r2SCAN+U+rVV10 predicts that NaCaCrCl<sub>6</sub> (P-31c, trigonal) has an other spins edge below the valence band top of 0.16 eV and an other spins edge above the conduction band bottom of 1.29 eV. Boltzmann equation in r2SCAN gives magnesium cobaltite (MgCo<sub>2</sub>O<sub>4</sub>) (Pnma, orthorhombic) a share of the lattice thermal conductivity that is tunnelling between modes at 300 K by the Boltzmann equation in r2SCAN of 4.60 %, a ratio of the best direction's lattice thermal conductivity to the worst's at 300 K by the Boltzmann equation in r2SCAN of 3.99, a lattice thermal conductivity in its worst direction at 300 K by the Boltzmann equation in r2SCAN of 6.50 W/(m K), a mean width of the phonons, as a share of their frequency, at 300 K by the Boltzmann equation in r2SCAN of 1.18 % and a mean lattice thermal conductivity at 300 K by the Boltzmann equation in r2SCAN of 14.00 W/(m K). DD-RSH-CAM gives a native Ag interstitial (Ag<sub>i</sub>) in YAgSe<sub>2</sub> (P2<sub>1</sub>2<sub>1</sub>2<sub>1</sub>, orthorhombic) a transition level above valence band (+1/0) of 2.27 eV and a transition level below conduction band (+1/0) of 0.05 eV. DFT-HSE06 predicts that VOF2 (P1) has a computed band gap of 3.06 eV. r2SCAN+U gives Sr2CrNbO6 (C2/m) an energy above hull of 0.0 meV/atom and a density of 5.63 g/cm³. r2SCAN+rVV10 with HSE06 band edges predicts that the Ag (110)/ML SnS contact (remark: this method failed a lab check: a barrier's change between two contacts, against spectra) has an electron barrier of 0.723 eV and a hole barrier of 1.41 eV. SOGGA gives stannite Cu2CdSnSe4 (I-42m) (remark: without LO-TO splitting) a highest zone-center phonon frequency of 228 cm-1. DFT-PBEsol predicts that FePd<sub>8</sub> (I4/mmm, tetragonal) has a density of states within about 0.2 eV of the Fermi level of 1.027 states/eV per atom, a spin polarisation near the Fermi level of -21.08 %, a shear modulus (Hill average) of 71.16 GPa, a Young's modulus (Hill average) of 191.1 GPa, an elastic constant C11 of 320.1 GPa and an elastic constant C12 of 113.5 GPa.